| crystal | space group | system | method | remark | result | measured |
|---|---|---|---|---|---|---|
| cubic Fe4PtV | F-43m | - | r²SCAN | - | calculated band gap including spin-orbit coupling 0.00 eV | - |
| tetragonal CaO3Zr | P4/mbm | - | r²SCAN | - | in-plane electron effective mass m*ab 0.77 m₀; electron effective mass me* along the c direction 0.39 m₀ | - |
| NiRh4Zn | C2/m | - | r²SCAN | - | magnetization 0.32 T; spin polarization ratio at the Fermi level 27 % | - |
| orthorhombic Ag2CrO4 | Pnma | - | GGA-PBEsol | - | heat of formation -1.07 eV/atom | formation enthalpy = -712 kJ/mol (298 K) |
| rhombohedral Fe3Mn5 | R32 | - | MEAM (force field) | doubtful: the cell and its end members may not have kept one structure | ΔE_mix vs. Pm-3n Mn and Pm-3n Fe -37.17 meV per atom | - |
| Ag3Br5 | P-1 | - | r²SCAN+rVV10 shifted to the HSE06 gap | - | calculated onset energy in excess of the band gap Eg 0.18 eV; direct-transition absorption onset at α = 10 × 10⁴ cm⁻¹ 2.20 eV; ideal PCE at 0.5 μm absorber thickness (direct transitions only) 23.9 % | - |
| tetragonal N4Ti4W | I4/m | pair: Ti W | PET-MAD, in a cluster expansion on structures that the potential relaxed and DFT didn't | - | order–disorder Tc (MLIP cluster expansion) 3140 K; antisite fraction at 1000 K from an MLIP-based cluster expansion 0.7 %; chemical ordering energy from a cluster expansion fitted to a machine-learning potential 77 meV per atom | - |
| orthorhombic Al2LaV | Pmma | - | r²SCAN | - | heat of formation -0.37 eV/atom | - |
| monoclinic Br2IOU | C2/m | - | r²SCAN+rVV10 | - | absolute value of eQV_zz/h at the iodine nucleus 331 MHz; highest I NQR frequency 98.2 MHz | - |
| orthorhombic O4SeZn | Cmcm | - | r²SCAN | - | ω_max 952 cm^-1; highest Γ-point LO phonon wavenumber 952 cm^-1; average phonon wavenumber 389 cm^-1; Debye temperature θD from the average phonon frequency 745 K; largest phonon band gap 235 cm^-1; zero-point vibrational energy 72.3 meV per atom | - |
| monoclinic (NH4)2SrFe(CN)6·2H2O | C2/c | - | r²SCAN+rVV10 | - | calculated logarithmic volume derivative of the minimum direct bandgap -0.31 eV; bulk modulus B 37.1 GPa | - |
| tetragonal Ba3BrInSe4 | I4/mcm | Ba-on-In antisite, in the growth that favours it most | r²SCAN+rVV10 with HSE06 band edges | - | charge-state +3 formation energy (EF at the VB maximum) 1.72 eV; charge-state +2 formation energy (EF at the VB maximum) 2.42 eV; charge-state +1 formation energy (EF at the VB maximum) 2.67 eV; charge-state 0 formation energy (EF at the VB maximum) 3.30 eV; charge-state -1 formation energy (EF at the VB maximum) 4.35 eV | - |
| orthorhombic AlB2InP4 | Pmm2 | at 2.5 GPa | PET-OMat-S (machine-learned potential) | without LO-TO splitting | ω_max(Γ) 654 cm^-1 | - |
| cubic Cu6GeNiS8 | F-43m | - | r²SCAN | - | μ_Ni 0.74 μ_B | - |
| tetragonal GeS4Zn2 | I-4 | temperature: 300, bands: hse06, carriers: electrons, doping: 19 | phonons at Γ and the response to a field (r²SCAN) | - | static dielectric constant used in AMSET 8.8; effective polar phonon energy 36 meV | - |
| orthorhombic CoPS | Pmn21 | -1% uniaxial strain along [100] | optB88-vdW | - | energy relative to the unstrained structure 1.006 meV per atom; uniaxial stress (+ tensile, − compressive) -2.236 GPa | - |
| tetragonal FeIr6Ti | P4/mmm | - | r²SCAN | - | elastic stiffness C11 577 GPa; elastic stiffness C12 118 GPa; elastic stiffness C13 244 GPa; elastic stiffness C33 468 GPa; elastic stiffness C44 232 GPa; elastic stiffness C66 117 GPa | - |
| ErCu3O2(SeO3)2Cl | Pmmn | - | r²SCAN+U | - | closest Se–O contact distance 1.71 Å; closest Cu–O contact distance 1.89 Å; closest Er–O contact distance 2.26 Å; closest Cu–Cl contact distance 2.99 Å | - |
| rhombohedral Sc2Te3 | R-3 | at 300 K | r²SCAN+rVV10 | - | lattice contribution to the thermal conductivity along a within one grain of size 100 nm 2.4 W/m-K; grain-interior phonon thermal conductivity parallel to b at 100 nm grain size 2.4 W/m-K; κL along c in a single 100 nm grain 1.8 W/m-K | - |
| orthorhombic RhScSi2 | Pnma | - | r²SCAN | - | energy of the highest-frequency phonon mode 54 meV | - |
| PbGe7Si8S32 | P-4 | - | r²SCANh | - | calculated bandgap energy 2.50 eV | - |
| cubic O12ReW3 | Im-3m | - | HSE06 | - | D(E) averaged from about 0.4 eV below to about 0.4 eV above EF 0.118 states/eV per atom | - |
| La2MgNiO6 | R-3 | - | r²SCAN+U+rVV10 | - | bulk modulus K 174 GPa | - |
| hexagonal AlLaPdPt | P-6m2 | - | r²SCAN | - | La 5d contribution to N(EF) in states per eV per La atom 0.59; La 4f contribution to N(EF) in states per eV per La atom 0.088; Pd 4d contribution to N(EF) in states per eV per Pd atom 0.13; Pt 5d contribution to N(EF) in states per eV per Pt atom 0.15; Al 3p contribution to N(EF) in states per eV per Al atom 0.56 | - |